Calculated properties

melt-quenched amorphous As31S27Se31Si11 was studied in r²SCAN with HSE06's shift (remark: a learned potential made the glass; this method failed a lab check: Tauc gap, between like materials), where its computed Tauc optical gap equals 1.857 eV.

amorphous Ge22Te62Se16 was studied in r²SCAN with HSE06's shift (remark: a learned potential made the glass; this method failed a lab check: Tauc gap, between like materials), where its computed Tauc optical gap equals 0.605 eV.

Within r²SCAN with HSE06's shift, melt-quenched amorphous Sb59Se31Te10 (remark: a learned potential made the glass; this method failed a lab check: Tauc gap, between like materials) is found to have a computed Tauc optical gap of 0.477 eV.

amorphous Al79B21 oxide was studied in r²SCAN with HSE06's shift (remark: a learned potential made the glass), where its computed Tauc optical gap equals 5.951 eV and its n(633 nm) equals 1.639.

Within r²SCAN with HSE06's shift, melt-quenched amorphous ZrAlSiHfOxNy (Zr:Al:Si:Hf = 52:24:19:5, O:N = 64:36) (remark: a learned potential made the glass) is found to have a computed Tauc optical gap of 3.608 eV and a n(633 nm) of 2.233.

melt-quenched amorphous As47Ge13Se40 was studied in r²SCAN with HSE06's shift (remark: a learned potential made the glass; this method failed a lab check: Tauc gap, between like materials), where its computed Tauc optical gap equals 1.219 eV.

melt-quenched amorphous Ge5S14Se81 was studied in r²SCAN with HSE06's shift (remark: a learned potential made the glass; this method failed a lab check: Tauc gap, between like materials), where its computed Tauc optical gap equals 1.555 eV.

Within r²SCAN with HSE06's shift, melt-quenched amorphous Hf0.61La0.21Lu0.18O1.805 (remark: a learned potential made the glass) is found to have a computed Tauc optical gap of 5.490 eV and a n(633 nm) of 2.045.

Within r²SCAN with HSE06's shift, melt-quenched amorphous Al0.34Hf0.33Ti0.33O1.83 (remark: a learned potential made the glass) is found to have a computed Tauc optical gap of 4.22 eV and a n(633 nm) of 2.076.

Within r²SCAN with HSE06's shift, melt-quenched amorphous Ge31Sb33Se36 (remark: a learned potential made the glass; this method failed a lab check: Tauc gap, between like materials) is found to have a computed Tauc optical gap of 0.425 eV.

Within r²SCAN with HSE06's shift, amorphous Hf58Si34Ta8 oxide (remark: a learned potential made the glass) is found to have a computed Tauc optical gap of 5.162 eV and a n(633 nm) of 1.876.

melt-quenched amorphous Al0.39Hf0.32Zr0.29O1.805 was studied in r²SCAN with HSE06's shift (remark: a learned potential made the glass), where its computed Tauc optical gap equals 5.434 eV and its n(633 nm) equals 1.971.

melt-quenched amorphous SiBBaOxNy (Si:B:Ba = 70:23:7, O:N = 35:65) was studied in r²SCAN with HSE06's shift (remark: a learned potential made the glass), where its computed Tauc optical gap equals 4.67 eV and its n(633 nm) equals 1.825.

Within r²SCAN with HSE06's shift, melt-quenched amorphous Si0.42Al0.3B0.28O1.71 (remark: a learned potential made the glass) is found to have a computed Tauc optical gap of 7.05 eV and a n(633 nm) of 1.512.